Compound, Symmetry, Case, Method, Remark, Result, experiment
Zn₂HgAsI₃, Pm, biaxially strained by +0.8% in the (010) plane, DFT-PBEsol, -, lowest zone-center optical phonon frequency (negative if imaginary) 22.99 cm^-1, -
KLi₂BN₂, I4/mmm, -, DFT (r2SCAN), -, formation enthalpy -0.86 eV/atom, -
CaAuGa₄, Cmcm, -, DFT (r2SCAN), -, N_3d(EF) of Ca in states/(eV·Ca atom) 0.19; N_5d(EF) of Au in states/(eV·Au atom) 0.058; N_4s(EF) of Ga in states/(eV·Ga atom) 0.058; N_4p(EF) of Ga in states/(eV·Ga atom) 0.19, -
ordered CdSe₀.₇₅S₀.₂₅, Pmn2₁, self-localized hole, r2SCAN+rVV10, no self-trapped carrier was found, energy gain of the trapped state over the delocalized state 0.00 eV, -
delafossite CuFeO2, R-3m, -, spin-polarised G0W0@r2SCAN (with r2SCAN+U's spin-orbit coupling added), -, CBM exchange splitting Δex (G₀W₀/r²SCAN + SOC) 0.00 eV; spin-orbit-corrected offset of the lowest empty d level above EC in single-shot GW starting from r2SCAN 0.00 eV, -
HgPuV2O8, C2/m, -, DFT (r2SCAN), -, magnetic moment on the plutonium atom 3.53 μ_B; magnetic moment on the vanadium atom 0.03 μ_B, -
BiCoO₃, Pnma, -, r2SCAN+rVV10, -, cell volume per atom 10.8 Å^3/atom, -
K₃MoO₄, Pmn2₁, -, r2SCAN+U shifted to the HSE06 gap, -, na(589 nm) 1.82; refractive index at 589 nm for light polarized along b 1.80; c-axis refractive index at 589 nm 1.80, -
Al₆Ge₅, R3̄c, "Al-site Mg, on 1 of 24 sublattice sites", DFT (r2SCAN), -, substitution energy E_sub 0.14 eV, -
La₆Ir₃Se, P2₁/m, -, DFT (r2SCAN), -, occupation n_5d per La atom 2.1; centroid of the occupied La 5d PDOS (EF = 0) -2.38 eV; occupation n_4f per La atom 0.2; centroid of the occupied La 4f PDOS (EF = 0) -2.41 eV; occupation n_5d per Ir atom 8.0; centroid of the occupied Ir 5d PDOS (EF = 0) -2.78 eV, -
Hg₂Mo₂O₇, P1̄, -, DFT (r2SCAN), -, Fröhlich α (electrons) 2.39; stabilisation energy of the electron polaron 118 meV; polaron-renormalized electron effective mass 1.7 m₀; αh 3.14; Eb (hole polaron) 168 meV, -
Rb₂GaPuCl₆, P2₁/c, -, r2SCAN+U, -, EFG Vzz (Rb) -1.46 ×10²¹ V/m²; (Vxx − Vyy)/Vzz at the Rb site 0.38; magnitude of the Rb quadrupole coupling constant 4.71 MHz; maximum rubidium nuclear quadrupole resonance (NQR) frequency 2.41 MHz; EFG Vzz (Ga) 0.63 ×10²¹ V/m²; (Vxx − Vyy)/Vzz at the Ga site 0.63, -
Ag₄TeO₅, I4/m, -, DFT (r2SCAN), -, E_hull 18 meV atom⁻¹; E_coh per atom 3.33 eV/atom; mass per unit volume 7.72 g/cm3; E_form (SOC) -0.523 eV/atom, -
Cu2ZnAlSe4, I-42m, "Si substituting for Al, 1 in 4", DFT (r2SCAN), -, substitution energy E_sub 1.12 eV, -
wurtzite GaP, P6₃mc, (101̄3) facet, DFT (r2SCAN), -, surface formation energy 1.01 J/m2, "GaP (zinc-blende, F-43m): surface energy = 1.9 J/m² ((110) face)"
Hg₂P₂O₇·2H₂O, P1̄, n-type conduction, r2SCAN + spin-orbit coupling, -, maximum PF/τ at 300 K 2.9 ×10¹⁰ W/(m K² s); maximum PF/τ at 600 K 8.0 ×10¹⁰ W/(m K² s); maximum PF/τ at 900 K 14 ×10¹⁰ W/(m K² s), -
Ge₀.₂₃Se₀.₄₆S₀.₃₁ glass, -, -, r2SCAN+rVV10, a learned potential made the glass, dens. 3.51 g/cm3, -
SnO₂, Pnma, -, DFT-PBEsol, -, formation enthalpy -1.61 eV/atom, "SnO2 (P42/mnm): formation enthalpy = -138.7 kcal/mol (298 K, CO/CO2 equilibrium)"
NiPd₁₄Te, Amm2, -, DFT (r2SCAN), -, magnitude of the Ni spin magnetic moment with spin-orbit coupling 1.00 μ_B; total spin mag. moment incl. SO coupling 3.49 μB per formula unit, -
CsUAuS₃, Cmcm, -, PET-OMat-S (machine-learned potential), -, incompressibility 28 GPa, -
BaNiSi₂, Pmmn, -, DFT (r2SCAN), "metallic, and in good metals electrons carry most of the heat", B/G 2.29; longitudinal wave velocity 4.70 km s⁻¹; shear sound velocity 2.47 km s⁻¹; average sound velocity 2.76 km s⁻¹; characteristic Debye temperature Θ 299 K; amorphous limit of the lattice thermal conductivity 0.71 W/(m K), -
alpha-rhombohedral B, -, at p = 2.5 GPa, DFT-PBEsol, -, incompressibility 228 GPa, B (phase not stated) at ambient pressure: bulk modulus = 178 GPa
SrThTa₂O₈, C2, -, DFT (r2SCAN), -, formation enthalpy -3.47 eV/atom, -
Mg₆Pd₅Bi, Immm, -, DFT (r2SCAN), -, N_4d(EF) of Pd in states/(eV·Pd atom) 0.14; N_6s(EF) of Bi in states/(eV·Bi atom) 0.031; N_6p(EF) of Bi in states/(eV·Bi atom) 0.40, -